Calculations on electrons in Mg2TeSe [I-42d] with HSE06 + spin-orbit coupling yield a max. power factor/τ (T = 300 K) of 4.9 ×10¹⁰ W/(m K² s), a max. power factor/τ (T = 600 K) of 16 ×10¹⁰ W/(m K² s) and a max. power factor/τ (T = 900 K) of 31 ×10¹⁰ W/(m K² s).